DFT results

Formula	Space group	Method	Remark	Result
CuFe2V3O12	P-1	r2SCAN+U	-	unit cell volume (Z = 2) 462.6 Å³
Pt2InGe	Pbcm	r²SCAN	-	cell volume (Z = 4) 294.9 Å³
In3Ga2N5	C2/m	PET-OMAD-S (machine-learned potential)	-	volume of the conventional unit cell 227.3 Å³; number of formula units Z 2
ScAlN2	P-4m2	PET-MAD-S 1.6 (machine-learned potential)	-	cell volume 49.46 Å³; number of formula units Z 1
BiSbSe3	R3m	PBE+D4	-	volume of the conventional unit cell (hexagonal axes, Z = 3) 410.2 Å³; volume per atom 27.35 Å³
chalcopyrite CuInSe2	I-42d	PBEsol+D3	-	volume of the unit cell 384.2 Å³; number of formula units Z 4
TlSnAs2	R-3m	r²SCAN	-	cell volume (hexagonal axes, Z = 3) 294.0 Å³
Li2AlF6	P-3m1	SevenNet-l3i5 (machine-learned potential)	-	conventional cell volume 165.6 Å³; number of formula units Z 1; volume per atom 18.40 Å³
NaBaSb	F-43m	vdW-DF-C09	-	unit cell volume (12 atoms) 477.9 Å³
SrGa2S4	Fddd	revPBE+D3	-	volume of the conventional unit cell 5103 Å³; number of atoms in the cell 224; volume per atom 22.78 Å³
MgFe2B2	I4/mmm	PET-OMat-S (machine-learned potential)	not the ground state	cell volume V 99.81 Å³; number of atoms in the cell 10; volume per atom 9.981 Å³
L10 NiPt	-	r²SCAN	-	unit cell volume (2 atoms) 26.24 Å³
BaHgS2	Pmc21	r2SCAN+D3	-	conventional cell volume 445.4 Å³; number of formula units Z 4
NbSiC2	P63mc	rev-vdW-DF2	-	unit cell volume 98.51 Å³; number of formula units Z 2
CdSbI	P21/m	rVV10	-	unit cell volume 236.1 Å³; number of atoms in the cell 6
Ga2InP2Sb	P3m1	GGA-PBE	-	unit-cell volume 154.0 Å³; number of atoms in the cell 6
Al5NP3As	Imm2	PET-OMAD-S (machine-learned potential)	-	volume of the conventional unit cell 366.4 Å³; number of formula units Z 2
BaSrCa2Zn2Te6	Amm2	PET-OMAD-S (machine-learned potential)	-	unit-cell volume (24 atoms) 749.0 Å³; volume per atom 31.21 Å³
SmFe2SiC	Cmcm	GGA-PBE	-	conventional cell volume 273.0 Å³; number of atoms in the cell 20
Rb4I3F	Pm-3m	LDA	-	conventional cell volume 331.5 Å³; number of atoms in the cell 8
BeCd4Se2Te3	Cm	GGA-PBEsol	-	conventional cell volume (20 atoms) 578.0 Å³; volume per atom 28.90 Å³
SrLaCu	Pmma	r²SCAN	-	volume of the conventional unit cell 214.1 Å³; number of atoms in the cell 6
Ca5Os2H12	Cm	r²SCAN	-	cell volume V (38 atoms) 468.5 Å³; volume per atom 12.33 Å³
LiHgBS3	Cc	r2SCAN+rVV10	-	cell volume 488.2 Å³; number of formula units Z 4